| formula | space group | functional | reflectance dip wavelength [nm] | minimum reflectance of the dip [%] |
|---|---|---|---|---|
| Mn2TiGa | P4/mmm, No. 123 | r²SCAN | 400 | 43 |
| Sc3Zn4Sn2 | C2/m | r²SCAN | 460 | 46 |
| Hf2Rh4Pt2B | I4/mmm, No. 139 | r²SCAN | 580 | 49 |
| Sc6Co7Al16 | Fm-3m | r²SCAN | 540 | 46 |
| SRO | P6_3/mmc, No. 194 | r²SCAN | 470 | 13 |
| Y2TaIr4Ge3 | P-4m2, No. 115 | r²SCAN | 520 | 42 |
| HfNb2Pd5Pt4 | I4/mmm, No. 139 | r²SCAN | 630 | 51 |
| TbCd2 | P6/mmm, No. 191 | r²SCAN | 440 | 42 |